Q: What does LAK give for VAl (space group P-6m2, no. 187)?
A: The unit cell volume (Z = 1) is 29.13 Å³.

Task: estimate the DFT-PBEsol result for Ca3Cd (space group Cmcm, no. 63).
Answer: volume of the unit cell (16 atoms) 553.3 Å³

Q: What does PET-OMat-S (machine-learned potential) give for WCr2 (space group Fmmm, no. 69)?
A: The unit cell volume is 158.0 Å³, the number of formula units Z is 4 and the volume per atom is 13.17 Å³.

Q: What does PBE+D3(BJ) give for SbTaCl8 (space group P2/m, no. 10)?
A: The volume of the unit cell (10 atoms) is 269.4 Å³ and the volume per atom is 26.94 Å³.

Task: estimate the optPBE-vdW result for RuCu3 (space group I4/mmm, no. 139).
Answer: volume of the unit cell 101.9 Å³, number of formula units Z 2 and volume per atom 12.74 Å³

Task: estimate the DFT (r2SCAN) result for MnP-type ZrTe (space group Pnma).
Answer: cell volume V (8 atoms) 198.3 Å³ and volume per atom 24.79 Å³

Task: estimate the CHGNet 0.3.0 (machine-learned potential) result for ZnCdNi4O8 (space group F-43m).
Answer: cell volume 618.1 Å³ and number of formula units Z 4

Q: What does DFT (r2SCAN) give for MgAl2SiP4 (space group Cm, no. 8)?
A: The unit cell volume (Z = 14) is 2321 Å³.

Task: estimate the DFT-PBEsol result for LaCu2 (space group P6/mmm, no. 191).
Answer: unit-cell volume (3 atoms) 59.32 Å³

Task: estimate the vdW-DF-cx result for half-Heusler TiFeSb.
Answer: unit cell volume 204.1 Å³ and number of atoms in the cell 12

Task: estimate the hybrid DFT (HSE06) result for Ta3Nb5Mo4 (space group I4/mmm, no. 139).
Answer: cell volume 407.1 Å³ and number of formula units Z 2

Q: What does rev-vdW-DF2 give for PbGeBr2Cl2 (space group P2_1/m, no. 11)?
A: The unit cell volume (Z = 2) is 344.0 Å³.

Q: What does r2SCAN+rVV10 give for TaBS (space group Cmcm, no. 63)?
A: The volume of the conventional unit cell is 163.4 Å³, the number of formula units Z is 4 and the volume per atom is 13.62 Å³.

Q: What does DFT (r2SCAN) give for BaMgCu2P2 (space group P-3m1, no. 164)?
A: The cell volume V is 112.4 Å³ and the number of atoms in the cell is 6.

Q: What does DFT (r2SCAN) give for Hf2ZrSiO8 (space group I-42m, no. 121)?
A: The conventional cell volume is 255.1 Å³ and the number of atoms in the cell is 24.

Task: estimate the DFT-PBEsol result for La2In2Ge2O (space group I4/mmm).
Answer: unit cell volume 322.6 Å³ and number of atoms in the cell 14

Task: estimate the DFT (r2SCAN) result for YAlO3 (yttrium orthoaluminate) (space group R-3c, no. 167).
Answer: unit cell volume (hexagonal axes) 302.9 Å³, number of atoms in the cell 30 and volume per atom 10.10 Å³

Task: estimate the r2SCAN+rVV10 result for VCoGa2 (space group Fm-3m, no. 225).
Answer: volume of the unit cell 205.8 Å³ and number of formula units Z 4

Q: What does DFT-PBEsol give for HfSiO4 (hafnium silicate) (space group P6_3mc, no. 186)?
A: The cell volume (Z = 2) is 275.7 Å³.

Q: What does MACE-MPA-0 (machine-learned potential) give for In2CO (space group R-3m, no. 166)?
A: The volume of the conventional unit cell (hexagonal axes, Z = 3) is 169.6 Å³.

Q: What does DFT-PBE give for Si6CGe5 (space group P3m1, no. 156)?
A: The volume of the unit cell is 241.8 Å³ and the number of atoms in the cell is 12.

Task: estimate the DFT-PBE result for ordered Hf0.25Zr0.75S2 (space group C2/m, no. 12).
Answer: volume of the unit cell (24 atoms) 490.6 Å³

Task: estimate the SevenNet-l3i5 (machine-learned potential) result for Ca9SnGe2O3 (space group P-3m1, no. 164).
Answer: cell volume V (15 atoms) 327.1 Å³

Task: estimate the DFT-PBEsol result for CoAu3Ni3 (space group Imm2, no. 44).
Answer: unit-cell volume (14 atoms) 186.9 Å³ and volume per atom 13.35 Å³

Q: What does PBE+D3(BJ) give for GaSb (gallium antimonide)?
A: The cell volume V (Z = 4) is 230.0 Å³.

Task: estimate the hybrid DFT (HSE06) result for Sr2YAgSe4 (space group P2/m, no. 10).
Answer: unit cell volume 218.4 Å³, number of formula units Z 1 and volume per atom 27.30 Å³

Task: estimate the DFT-PBEsol result for CdBeSSe (space group P3m1, no. 156).
Answer: cell volume V (12 atoms) 247.4 Å³ and volume per atom 20.62 Å³

Q: What does DFT-PBEsol give for TaNb5N6 (space group Imm2, no. 44)?
A: The unit cell volume (Z = 2) is 255.5 Å³.

Q: What does r2SCAN+D3(BJ) give for Bi4TeSe5 (space group Cm, no. 8)?
A: The unit cell volume is 601.7 Å³ and the number of formula units Z is 2.

Task: estimate the DFT (r2SCAN) result for Ti2RuZn (space group P4/mmm, no. 123).
Answer: unit cell volume 59.30 Å³ and number of formula units Z 1

Q: What does hybrid DFT (HSE06) give for AuCrO2 (space group R-3m, no. 166) (remark: not the ground state)?
A: The conventional cell volume (hexagonal axes, 12 atoms) is 144.1 Å³.

Task: estimate the DFT-PBEsol result for Na2HgSiS3Se (space group Cm).
Answer: unit cell volume (16 atoms) 368.0 Å³ and volume per atom 23.00 Å³